DFT results

NbSnSb (Fmmm) by DFT-r2SCAN => volume of the conventional unit cell 530.9 Å³, number of formula units Z 8
monoclinic Nd4Sr3O9 (Cc) by DFT-HSE06 => volume of the conventional unit cell 989.4 Å³, number of formula units Z 4
tetragonal NiSr3O4 (I4/mmm) by r²SCAN+rVV10 => volume of the conventional unit cell (16 atoms) 233.3 Å³, volume per atom 14.58 Å³
triclinic BeB3O5F (P1) by DFT-PBE => volume of the conventional unit cell 81.70 Å³, number of formula units Z 1
CuAg3Cd2I8 (C2) by GFN1-xTB (tight binding) => volume of the conventional unit cell 1024 Å³, number of formula units Z 2
CaPtH3 (C2/c) by DFT-r2SCAN => volume of the conventional unit cell (Z = 8) 453.2 Å³
B3N2As (P63/mmc) by rVV10 => volume of the conventional unit cell (12 atoms) 150.8 Å³
Bi2CdTiO6 (R3) by DFT-r2SCAN => volume of the conventional unit cell (hexagonal axes) 415.2 Å³, number of atoms in the cell 30
monoclinic Bi2Sb2As3P (Cm) by MACE-MPA-0 (machine-learned potential) => volume of the conventional unit cell 445.5 Å³, number of atoms in the cell 16
SiGe (Iba2) by DFT (LDA) => volume of the conventional unit cell 300.4 Å³, number of atoms in the cell 16, volume per atom 18.78 Å³
Ga2PAs (R3m) by PET-OMat-S (machine-learned potential) => volume of the conventional unit cell (hexagonal axes) 535.2 Å³, number of formula units Z 6
CsInTe2 (C2/c) by BLYP => volume of the conventional unit cell 3192 Å³, number of formula units Z 16
monoclinic V2MgSe4 (C2/m) by DFT-r2SCAN => volume of the conventional unit cell (Z = 2) 287.8 Å³
trigonal NiBaTeO6 (P312) by r²SCAN+U => volume of the conventional unit cell (9 atoms) 129.0 Å³
CSi3 (Pmn21) by DFT-PBE => volume of the conventional unit cell (Z = 2) 119.4 Å³, volume per atom 14.92 Å³
LiCu5Be(BF4)F12 (P-1) by r²SCAN+rVV10 => volume of the conventional unit cell (48 atoms) 523.2 Å³
tetragonal Ga2Mn2CeC (P4/mmm) by DFT-r2SCAN => volume of the conventional unit cell (Z = 1) 94.02 Å³
rhombohedral Fe2LuO4 (R-3m) by DFT-PBEsol => volume of the conventional unit cell (hexagonal axes) 251.3 Å³, number of formula units Z 3
rhombohedral Bi2GeTe4 (R-3m) by r²SCAN+rVV10 => volume of the conventional unit cell (hexagonal axes, 21 atoms) 682.3 Å³
Al3GaNPAs2 (Cm) by LAK => volume of the conventional unit cell (16 atoms) 303.4 Å³
BaThO3 (Imma) by DFT-r2SCAN => volume of the conventional unit cell (20 atoms) 366.6 Å³
tetragonal Ta3Ru2O10 (P42/mnm) by r²SCANh => volume of the conventional unit cell (Z = 2) 337.8 Å³
Cu2InSn (Pmmn) by PET-MAD-S 1.6 (machine-learned potential) => volume of the conventional unit cell 148.5 Å³, number of atoms in the cell 8
hexagonal AgSr2LiP2 (P-6m2) by DFT-r2SCAN => volume of the conventional unit cell (Z = 1) 136.9 Å³
monoclinic WNa3F8 (C2/c) by r²SCAN+U => volume of the conventional unit cell (Z = 4) 581.8 Å³
covellite copper(II) sulfide (P63/mmc) by PBE+D3 => volume of the conventional unit cell (12 atoms) 197.8 Å³, volume per atom 16.48 Å³
tetragonal Ir2Ba3O7 (I4/mmm) by DFT-r2SCAN => volume of the conventional unit cell 345.8 Å³, number of formula units Z 2, volume per atom 14.41 Å³
cubic SnLuNa (F-43m) by DFT-r2SCAN => volume of the conventional unit cell (Z = 4) 366.6 Å³, volume per atom 30.55 Å³
hexagonal SnPdSc (P-62m) by MS2 => volume of the conventional unit cell (Z = 3) 172.6 Å³
orthorhombic NbZrSi4 (F222) by DFT-PBE => volume of the conventional unit cell (Z = 4) 374.7 Å³
orthorhombic Zn5Mo (Cmmm) by DFT-PBEsol => volume of the conventional unit cell 166.1 Å³, number of atoms in the cell 12
orthorhombic GaAgSTe (I212121) by DFT-PBEsol => volume of the conventional unit cell (16 atoms) 399.7 Å³